Simulation summary

rhombohedral MgPbO3 in R3c, #161, (11-20) face / r2SCAN / surface energy: 1.31 J/m2
4H-SiC–Zn0.6Ti0.4O1.02N0.25 interface / dielectric-dependent PBE0 (remark: a learned potential made the glass) / calculated insulator gap: 3.986 eV
Mn2FeRh in I-4m2 / r2SCAN / unscreened plasma energy of free electrons: 3.76 eV / least unscreened plasma energy over polarisations: 3.30 eV / lowest plasmon: 10.99 eV / sunlight absorbed by an opaque piece: 41 % / daylight through a 10 nm film: 17 % / width of hyperbolic range: 0.00 eV
tetragonal FeSrSi in P4/nmm, #129 / r²SCAN+rVV10 / resistivity times mean free path along worst axis: 79.7 ×10⁻¹⁶ Ω m²
triclinic Cu2La2O5 in P-1, #2 / r2SCAN / log moment slope with log volume: 0.36 / hydrostatic bulk modulus: 143 GPa
rhombohedral ScLiO2 in R-3m, #166 / GW (G0W0 from r²SCAN) / calculated band gap: 6.64 eV
orthorhombic BiCu3O8Se2Cl in Pmmn, #59 / r²SCAN+rVV10 / exfoliation energy: 43.4 meV/Å² / exfoliation energy: 88 meV/atom / layer ionisation energy: 5.35 eV / layer electron affinity: 4.35 eV
AgInO2(01-12) (R-3m) covered by Mn2Au(001) (I4/mmm) / r²SCAN+rVV10 / shortest distance across: 1.93 Å / interface dipole: -0.68 eV
hexagonal ErLiGe in P-62m, #189 / r2SCAN / plasma frequency: 0.90 eV / rms Fermi velocity: 3.87 ×10⁵ m/s / resistivity times mean free path: 259 ×10⁻¹⁶ Ω m² / lowest plasma frequency: 0.64 eV / highest plasma frequency: 1.27 eV / resistivity times mean free path along best axis: 153 ×10⁻¹⁶ Ω m²
monoclinic SnGa4S7 in Pc, #7, S_i, in the growth that favours it most / r²SCAN with HSE06 band edges (remark: further charges may be stable) / formation energy with Fermi level in mid gap: 1.70 eV
CuAgSe4O10 in P-1 / PBEsol+SOC / magnetic moment: 0.00 μB/atom
trigonal TaCu2Sr3O9 in P-3m1, #164 / r2SCAN / formation energy: -2.25 eV/atom